CaPdIn4 (space group Cmcm)
functional: r²SCAN
Ca 3d partial density of states at the Fermi level per eV per Ca atom: 0.28
Pd 4d partial density of states at the Fermi level per eV per Pd atom: 0.15
In 5s partial density of states at the Fermi level per eV per In atom: 0.063
In 5p partial density of states at the Fermi level per eV per In atom: 0.28

Zn5Pd4Ca2 (space group Fmmm)
functional: r²SCAN
Ca 3d partial density of states at the Fermi level per eV per Ca atom: 0.35
Pd 4d partial density of states at the Fermi level per eV per Pd atom: 0.11
Zn 3d partial density of states at the Fermi level per eV per Zn atom: 0.008

Ni14IrGa (space group Amm2)
functional: r²SCAN
Ni 3d partial density of states at the Fermi level per eV per Ni atom: 1.13
Ir 5d partial density of states at the Fermi level per eV per Ir atom: 0.75
Ga 4s partial density of states at the Fermi level per eV per Ga atom: 0.12
Ga 4p partial density of states at the Fermi level per eV per Ga atom: 0.17

Pt5Pd5V2 (space group C2/m)
functional: r²SCAN
V 3d partial density of states at the Fermi level per eV per V atom: 1.56
Pd 4d partial density of states at the Fermi level per eV per Pd atom: 0.78
Pt 5d partial density of states at the Fermi level per eV per Pt atom: 0.82

Al2Zn3Ca3 (space group Pnma)
functional: r²SCAN
Ca 3d partial density of states at the Fermi level per eV per Ca atom: 0.60
Zn 3d partial density of states at the Fermi level per eV per Zn atom: 0.011
Al 3p partial density of states at the Fermi level per eV per Al atom: 0.65

sodium thallide (space group Cmcm)
functional: r²SCAN
Tl 6s partial density of states at the Fermi level per eV per Tl atom: 0.070
Tl 6p partial density of states at the Fermi level per eV per Tl atom: 0.81

Pd4La3Si2 (space group C2/m)
functional: r²SCAN
La 5d partial density of states at the Fermi level per eV per La atom: 0.61
La 4f partial density of states at the Fermi level per eV per La atom: 0.096
Pd 4d partial density of states at the Fermi level per eV per Pd atom: 0.26
Si 3p partial density of states at the Fermi level per eV per Si atom: 0.94

AlCoZr (space group P-62m)
functional: r²SCAN
Zr 4d partial density of states at the Fermi level per eV per Zr atom: 0.62
Co 3d partial density of states at the Fermi level per eV per Co atom: 0.57
Al 3p partial density of states at the Fermi level per eV per Al atom: 0.40

La3Pd2Si2N3 (space group I4/mmm)
functional: r²SCAN
La 5d partial density of states at the Fermi level per eV per La atom: 0.46
La 4f partial density of states at the Fermi level per eV per La atom: 0.084
Pd 4d partial density of states at the Fermi level per eV per Pd atom: 0.43
Si 3p partial density of states at the Fermi level per eV per Si atom: 0.39
N 2p partial density of states at the Fermi level per eV per N atom: 0.099

ZnNi3YB (space group P6/mmm)
functional: r²SCAN
Y 4d partial density of states at the Fermi level per eV per Y atom: 0.52
Ni 3d partial density of states at the Fermi level per eV per Ni atom: 0.34
Zn 3d partial density of states at the Fermi level per eV per Zn atom: 0.010
B 2p partial density of states at the Fermi level per eV per B atom: 0.26

AlY5Te4 (space group I4/m)
functional: r²SCAN+rVV10
Y 4d partial density of states at the Fermi level per eV per Y atom: 0.58
Al 3p partial density of states at the Fermi level per eV per Al atom: 0.21
Te 5s partial density of states at the Fermi level per eV per Te atom: 0.004
Te 5p partial density of states at the Fermi level per eV per Te atom: 0.064

AlAuCu2 (space group P4/mmm)
functional: r²SCAN
Cu 3d partial density of states at the Fermi level per eV per Cu atom: 0.098
Au 5d partial density of states at the Fermi level per eV per Au atom: 0.091
Al 3p partial density of states at the Fermi level per eV per Al atom: 0.48